Simulation summary

tetragonal MnAl$_{2}$ [P4/mmm]; PET-OMat-S (machine-learned potential); unit cell volume (Z = 1): 48.02 Å³